Q: What does HSE give for Cl_O in KC3O4N3 (C2/m, No. 12) (8j site at (0.19, 0.25, 0.69))?
A: The (0/+) thermodynamic transition level above the valence band edge is 0.54 eV and the (0/+) thermodynamic transition level below the conduction band edge is 1.07 eV.

Task: estimate the r²SCAN result for HfPt5Si (P4/mmm).
Answer: real part of the dielectric constant at a wavelength of 633 nm 16 and absorptive part ε2 of the complex permittivity for 633 nm light 38